Compound, Symmetry, Functional, Remark, Result
Ca3P2, C2/m, r²SCAN+rVV10 shifted to the HSE06 gap, -, index of refraction along b at a wavelength of 589 nm 2.81; 589 nm refractive index for polarization 42° off the c-axis 2.86; refractive index n at 34° from [100] (λ = 589 nm) 2.90
GeP2S6, R3, r²SCAN+rVV10, -, vibrational contribution to the free energy at 50 K 50 meV per atom; vibrational contribution to the free energy at 100 K 48 meV per atom; vibrational contribution to the free energy at 200 K 34 meV per atom; vibrational contribution to the free energy at 298 K 12 meV per atom; vibrational contribution to the free energy at 600 K -95 meV per atom; vibrational contribution to the free energy at 1000 K -294 meV per atom
SnTiGaCl6, C2, r²SCAN+U+rVV10, -, mean atomic volume 27.4 Å^3/atom
Cu2Si, Cmcm, r2SCAN, "metallic, and in good metals electrons carry most of the heat", Wiedemann–Franz estimate of κe at T = 300 K 68 W m⁻¹ K⁻¹; K/μ 2.22; longitudinal sound velocity 5.82 km s⁻¹; transverse elastic wave velocity vt 3.08 km s⁻¹; average sound velocity 3.45 km s⁻¹; Debye characteristic temperature 450 K; minimal lattice thermal conductivity (k_min) 1.3 W m⁻¹ K⁻¹